crystal  symmetry  case  theory  result
iron cobalt germanide Fe₂Co₃Ge  P3̄m1, no. 164  -  r2SCAN, from the Fermi surface  average unscreened plasma frequency 5.26 eV
intermetallic Hf₄MnFe₃  P4/mmm, no. 123  pressure: 4 GPa  revTPSS  net magnetic moment μ 0.03 Bohr magnetons per atom